Calculations on a Be$_{5}$Au/3C-SiC(110) Schottky contact with r2SCAN with HSE06 band edges (remark: this method failed its lab check) yield an electron barrier of 0.58 eV and a hole barrier of 1.64 eV.